DFT results

PET-MAD-S 1.6 (machine-learned potential) predicts that CrWMo₂O₁₂ (Imm2) (remark: doubtful: it relaxed to a cell whose proportions differ from the given one's by over 8%) has a unit-cell volume of 450.5 Å³ and a number of formula units Z of 2.

r2SCAN meta-GGA predicts that Sr₂Au₂Zn₃ (C2/m) has a unit cell volume of 320.5 Å³, a number of formula units Z of 2 and a volume per atom of 22.89 Å³.

RPBE predicts that TiTaCo₆ (P4/mmm) has a conventional cell volume (8 atoms) of 96.13 Å³.

vdW-DF3-opt2 gives rock-salt FeO a unit-cell volume (8 atoms) of 76.48 Å³.

r2SCAN, at 300 K with vibrations gives Ta (Im-3m) a cell volume (2 atoms) of 36.32 Å³ and a volume per atom of 18.16 Å³.

DFT (PBE) predicts that HfN (P6₃/mmc) (remark: doubtful) has a cell volume V (Z = 2) of 46.73 Å³ and a volume per atom of 11.68 Å³.

DFT (PBEsol) gives LuVO₃ (Pm-3m) a unit cell volume (Z = 1) of 52.85 Å³ and a volume per atom of 10.57 Å³.

DFT (PBEsol) gives Nb₂NiRh₃Al₆ (I4mm) a unit cell volume (24 atoms) of 336.2 Å³.

rigid-ion Morse (force field) predicts that SrTiO₃ (R3c) (remark: doubtful) has a cell volume (hexagonal axes) of 362.2 Å³ and a number of atoms in the cell of 30.

r2SCAN meta-GGA predicts that KAgTe (P4/nmm) has a unit cell volume (6 atoms) of 183.6 Å³.

r2SCAN meta-GGA gives Pb₂CdUO₆ (P2₁/c) a volume of the unit cell of 308.0 Å³ and a number of formula units Z of 2.

r2SCAN meta-GGA predicts that PdCu2 (P-3m1) has a cell volume (Z = 1) of 38.37 Å³ and a volume per atom of 12.79 Å³.

r2SCAN meta-GGA gives Pt₂Ni₂AgRu₃ (Amm2) a cell volume of 219.2 Å³ and a number of formula units Z of 2.

r2SCAN+rVV10 predicts that (N₃S₄)(NO₃) (P2₁/c) has a unit-cell volume (44 atoms) of 684.2 Å³.

r2SCANh predicts that Sr₂HfTiO₆ (R-3) has a cell volume (hexagonal axes) of 381.3 Å³ and a number of formula units Z of 3.

r2SCAN meta-GGA gives YMg3Ga2 (P-62m) a volume of the unit cell (18 atoms) of 377.3 Å³ and a volume per atom of 20.96 Å³.